DFT results

Crystal & Space group & Method & Result \\
\hline
Ba$_2$SrAl$_2$N$_4$ & Pna2$_1$ & r2SCAN meta-GGA & unit cell volume 613.8 Å³; number of formula units Z 4 \\
Sr$_3$MgGa$_8$(SeO$_3$)$_{16}$ & P1 & HSE06 hybrid DFT & unit cell volume 1052 Å³; number of atoms in the cell 76 \\